Simulation summary

r²SCAN predicts that TlNiUS<sub>3</sub> in #63 has a volume of the unit cell of 559.0 Å³, a number of formula units Z of 4 and a volume per atom of 23.29 Å³.
AM05 predicts that Sc<sub>2</sub>GaAl<sub>3</sub> in #166 has a cell volume V (hexagonal axes) of 314.7 Å³, a number of formula units Z of 3 and a volume per atom of 17.48 Å³.
r2SCAN+rVV10 gives TiTa<sub>2</sub>W in #225 a volume of the unit cell of 271.2 Å³ and a number of formula units Z of 4.
HSEsol gives Cs16Ag8Bi7IBr48 in I4/m a conventional cell volume of 5624 Å³ and a number of atoms in the cell of 160.
PET-OMat-S (machine-learned potential) predicts that K<sub>2</sub>PdCl<sub>4</sub> in #123 has a unit-cell volume of 217.0 Å³, a number of formula units Z of 1 and a volume per atom of 31.00 Å³.
WC predicts that tetragonal WSi<sub>2</sub> in #139 has a unit cell volume of 81.18 Å³, a number of formula units Z of 2 and a volume per atom of 13.53 Å³.
r²SCAN predicts that Ca<sub>2</sub>ScRh<sub>5</sub>B<sub>2</sub> in #127 has a volume of the unit cell of 292.8 Å³ and a number of formula units Z of 2.
PET-MAD-S 1.6 (machine-learned potential) predicts that ScAg4 in I4/m has a cell volume (10 atoms) of 178.6 Å³.
r²SCAN gives ordered Zn<sub>0.75</sub>Cd<sub>0.25</sub>Te in #38 a volume of the unit cell of 508.5 Å³, a number of atoms in the cell of 16 and a volume per atom of 31.78 Å³.
r²SCAN gives RbLiPtF<sub>6</sub> in #149 a cell volume of 148.2 Å³, a number of formula units Z of 1 and a volume per atom of 16.47 Å³.
HSE06 gives Na<sub>2</sub>SiO<sub>3</sub> in #36 a cell volume (Z = 4) of 308.9 Å³ and a volume per atom of 12.87 Å³.
LAK gives orthorhombic CaH<sub>2</sub> a cell volume (12 atoms) of 143.4 Å³.
PBEsol predicts that RbIF<sub>2</sub> in #166 has a unit cell volume (hexagonal axes, 12 atoms) of 292.6 Å³.
GFN1-xTB (tight binding) predicts that In3P2As in Cm has a unit cell volume (Z = 4) of 648.5 Å³.
r²SCAN predicts that Hf2Ni2SiGe3 in Pm has a cell volume of 122.8 Å³ and a number of atoms in the cell of 8.
PET-OMAD-S (machine-learned potential) gives ScNbSi<sub>4</sub> in #22 a cell volume of 361.8 Å³ and a number of atoms in the cell of 24.
PBEsol predicts that LiYPdSi in F-43m has a unit-cell volume (Z = 4) of 259.6 Å³.
r²SCAN predicts that LaTa<sub>2</sub>Ge<sub>2</sub> in #139 has a cell volume V (10 atoms) of 206.9 Å³.
OFR2 gives Hf<sub>2</sub>NiAg in #225 a conventional cell volume of 276.4 Å³, a number of atoms in the cell of 16 and a volume per atom of 17.27 Å³.
r2SCAN+rVV10 predicts that KSn<sub>4</sub>Se<sub>8</sub> in #166 has a unit cell volume (hexagonal axes) of 1246 Å³ and a number of formula units Z of 3.
r2SCAN+rVV10 gives KPd2Se3 in R-3m a volume of the unit cell (hexagonal axes, Z = 6) of 886.3 Å³ and a volume per atom of 24.62 Å³.
GFN1-xTB (tight binding) gives CuPt-ordered In<sub>0.5</sub>Ga<sub>0.5</sub>P a cell volume V (hexagonal axes) of 289.4 Å³ and a number of atoms in the cell of 12.
mBEEF gives MoTaN in #129 a volume of the unit cell of 74.45 Å³ and a number of formula units Z of 2.
PBEsol predicts that NpReB4 in Pbam has a unit cell volume (24 atoms) of 240.0 Å³.
LDA predicts that MnFe<sub>3</sub> in #12 (remark: doubtful) has a unit-cell volume (8 atoms) of 77.86 Å³.
MACE-MPA-0 (machine-learned potential) gives Nb2W5 in R-3m a unit cell volume (hexagonal axes) of 348.7 Å³ and a number of formula units Z of 3.
r²SCAN predicts that ScRhTe in #216 has a cell volume V (12 atoms) of 247.2 Å³.
PBEsol gives HfCrCN in P3m1 a unit cell volume of 39.92 Å³ and a number of atoms in the cell of 4.
r²SCAN gives Ca<sub>2</sub>PdZn<sub>2</sub> in #71 a unit cell volume of 217.9 Å³, a number of formula units Z of 2 and a volume per atom of 21.79 Å³.
r2SCAN+rVV10 gives Rb<sub>2</sub>MgHgBr<sub>6</sub> in #12 a cell volume of 602.2 Å³, a number of formula units Z of 2 and a volume per atom of 30.11 Å³.
r2SCAN+D3(BJ) predicts that AgC<sub>4</sub>N<sub>3</sub> in #46 has a unit cell volume of 476.1 Å³, a number of formula units Z of 4 and a volume per atom of 14.88 Å³.
MEAM (force field) gives V<sub>4</sub>Pd in #69 a volume of the conventional unit cell of 282.4 Å³, a number of formula units Z of 4 and a volume per atom of 14.12 Å³.